DFT results

Within r²SCAN+rVV10, Ba<sub>2</sub>Rb<sub>3</sub>Te<sub>6</sub>U (space group C2/m) is found to have an energy above the convex hull of 5 meV per atom, a cohesive energy of 3.81 eV/atom, a ρ of 5.01 g cm⁻³ and a SOC-corrected formation energy of -1.486 eV/atom.
Ba<sub>4</sub>In<sub>2</sub>Se<sub>5</sub>Te<sub>2</sub> (space group P4/mbm) was studied in r²SCAN+rVV10 shifted to the HSE06 gap, where its ordinary refractive index at 589 nm equals 2.67 and its n<sub>c</sub>(589 nm) equals 2.80.
Within DFT (r2SCAN), Pd<sub>8</sub>V<sub>2</sub>Zn (space group C2/m) is found to have a number of electrons in occupied 3d states per V atom of 3.7, an occupied V 3d band center relative to the Fermi level of -2.04 eV, a number of electrons in occupied 4d states per Pd atom of 9.3, an occupied Pd 4d band center relative to the Fermi level of -3.06 eV, a number of electrons in occupied 3d states per Zn atom of 10 and an occupied Zn 3d band center relative to the Fermi level of -7.13 eV.
Within hybrid DFT (HSE06), Na2LiCeI6 (space group R3, #146) is found to have a largest absolute integrated magnetization in any Ce atomic sphere of 1.01 Bohr magnetons.
Within DFT (r2SCAN), AuCoCuIn<sub>3</sub> (space group P-3m1) is found to have a N(E) within ~0.4 eV of E<sub>F</sub> of 0.573 states/eV per atom.
Within r²SCAN+rVV10, La<sub>4</sub>SSe<sub>2</sub>Zn (space group P2/m) is found to have a hyperbolic window width of 0.00 eV and a mean imaginary part of the interband dielectric function from 800 to 2500 nm of 26.
CuLiNb<sub>2</sub>O<sub>6</sub> (space group R3) was studied in r²SCAN with spin–orbit coupling, where its E<sub>g</sub> (r2SCAN+SOC) equals 1.21 eV.
Within r²SCAN+rVV10, AuSn(10-11) (P6<sub>3</sub>/mmc)/NbP(001) (I4<sub>1</sub>md) is found to have a minimum atom–atom distance between film and substrate of 2.83 Å.
Within DFT (r2SCAN), Fe<sub>3</sub>Ni<sub>13</sub> (space group P-6m2) is found to have a volume per atom of 11 Å3/atom.
La<sub>0.59</sub>Hf<sub>0.31</sub>Zr<sub>0.05</sub>Te<sub>0.05</sub>O<sub>1.705</sub> glass was studied in r²SCAN+rVV10 (remark: a learned potential made the glass; this method failed its lab check; its conductivities tend to be low), where its Allen–Feldman thermal conductivity κ<sub>AF</sub> at T = 600 K equals 0.812 W/(m·K).
C14 Laves phase ScTc2 (space group P63/mmc) was studied in r²SCAN with the coupling to phonons, where its electronic specific heat coefficient γ calculated with r2SCAN equals 20.53 mJ/(mol K²).
Ag<sub>2</sub>Na<sub>3</sub>Sn<sub>4</sub> (space group C2/m) was studied in DFT (r2SCAN), where its N(E<sub>F</sub>) including spin-orbit coupling equals 0.18 per eV per atom.
Within DFT (r2SCAN), La<sub>2</sub>Pd<sub>2</sub>Pt<sub>6</sub>Sb (space group Amm2) is found to have a 44 component of the elastic stiffness tensor in Voigt notation of 37.5 GPa, a 55 component of the elastic stiffness tensor in Voigt notation of 57.1 GPa and a 66 component of the elastic stiffness tensor in Voigt notation of 15.8 GPa.
Within hybrid DFT (HSE06), Cd<sub>4</sub>HgSTe<sub>4</sub> (space group R3m) is found to have a ΔE<sub>f</sub> of -0.5 eV/atom.
InMg<sub>4</sub> (space group I4/m) was studied in DFT (r2SCAN), where its bulk modulus B equals 43 GPa.
Within hybrid DFT (HSE06), NiCrO<sub>4</sub>·H<sub>2</sub>O (space group C2/c) is found to have a largest absolute integrated magnetization in any Ni atomic sphere of 1.69 Bohr magnetons.
Within DFT (r2SCAN), GePtS (space group Pca2<sub>1</sub>) is found to have a ρ of 9.70 g cm⁻³, an energy above the convex hull of competing phases of -213 meV per atom and a cohesive energy of 4.85 eV/atom.
Within r²SCAN+rVV10, B<sub>0.61</sub>Si<sub>0.28</sub>Zr<sub>0.11</sub>O<sub>1.695</sub> glass (remark: a learned potential made the glass) is found to have a mass density of 2.38 g cm⁻³.
Within r²SCAN+rVV10 with HSE06 band edges, GeTe(100) (Fm-3m) covered by BaTiO<sub>3</sub>(11-20) (R3m) is found to have a valence band offset E<sub>v</sub>(BaTiO<sub>3</sub>) − E<sub>v</sub>(GeTe) of -3.71 eV and a conduction band offset E<sub>c</sub>(BaTiO<sub>3</sub>) − E<sub>c</sub>(GeTe) of -0.33 eV.
Within r²SCAN with spin–orbit coupling, holes in Ba<sub>2</sub>O<sub>6</sub>SnZr (space group Fm-3m) is found to have a thermopower S with 1e+18 carriers/cm³ at 900 K of 844 μV K⁻¹, a thermopower S with 1e+19 carriers/cm³ at 900 K of 646 μV K⁻¹, a thermopower S with 1e+20 carriers/cm³ at 900 K of 448 μV K⁻¹ and a thermopower S with 1e+21 carriers/cm³ at 900 K of 249 μV K⁻¹.
Al<sub>12</sub>LaMg<sub>16</sub> (space group R3m) was studied in DFT (r2SCAN), where its volume per atom equals 20 Å3/atom.
Within r²SCAN+rVV10, Br<sub>10</sub>IrNd<sub>6</sub> (space group P-1) (remark: 4f levels left out) is found to have an energy above the convex hull of 2 meV per atom, a ρ of 5.39 g cm⁻³, a total magnetization excluding 4f moments of 1 μB per formula unit and a SOC-corrected formation energy of -1.871 eV/atom.
Within DFT (r2SCAN), a two-dimensional crystal of Mo2SSeTe2 (space group Cm, monoclinic) (1-layer-thick film) (remark: doubtful) is found to have an E<sub>vac</sub> − E<sub>VBM</sub> of 5.3 eV.
Ag<sub>4</sub>La<sub>3</sub>Mg (space group P4/mmm) was studied in DFT (r2SCAN), where its interband contribution to ε<sub>2</sub> at 3 eV equals 7.5 and its interband contribution to ε<sub>2</sub> at 5 eV equals 6.0.